Simulation summary

With HSE, we obtain for LaBiCu2O2Te2 (space group P4mm) a volume of the unit cell of 160.4 Å³, a number of formula units Z of 1 and a volume per atom of 20.04 Å³.
Calculations on KRb4F5 (space group I4/mmm) with HSE yield a volume of the unit cell of 447.0 Å³ and a number of atoms in the cell of 20.
Calculations on TlPuVO6 (space group C2) with r2SCAN+U yield a volume of the unit cell of 329.6 Å³ and a number of formula units Z of 2.
With r2SCAN+D3(BJ), we obtain for PtVSSe3 (space group Pm) a volume of the unit cell of 121.4 Å³ and a number of atoms in the cell of 6.
Calculations on AlGa5In2P8 (space group P3m1) with GFN1-xTB (tight binding) yield a volume of the unit cell of 369.0 Å³, a number of formula units Z of 1 and a volume per atom of 23.07 Å³.
Calculations on GaAl3Co2 (space group Pn-3m) with r²SCAN yield a volume of the unit cell of 175.8 Å³ and a number of formula units Z of 2.
With AM05, we obtain for TiHfMg2O6 (space group Fm-3m) a volume of the unit cell of 482.8 Å³ and a number of formula units Z of 4.
Calculations on GaAgTeSe (space group I2_12_12_1) with N12 yield a volume of the unit cell (Z = 4) of 436.9 Å³.
With r²SCAN, we obtain for Sc2Mg2Zr (space group I4/mmm) a volume of the unit cell of 235.0 Å³ and a number of atoms in the cell of 10.
Calculations on MoW3V2 (space group C2/m) with r²SCAN yield a volume of the unit cell of 359.0 Å³ and a number of atoms in the cell of 24.
Calculations on PbTe5O11 (space group C2/c) with r²SCAN yield a volume of the unit cell of 2198 Å³, a number of atoms in the cell of 136 and a volume per atom of 16.16 Å³.
Calculations on V2O3 (space group I4_1/amd) with GGA-PBE yield a volume of the unit cell (Z = 4) of 810.4 Å³ and a volume per atom of 40.52 Å³.